According to PET-OMat-S+D3(BJ) (machine-learned potential), InGa₃Te₃Se (#156) (+0.75% equibiaxial strain in (0001)) (remark: without LO-TO splitting) has a top zone-centre optical mode of 276 1/cm.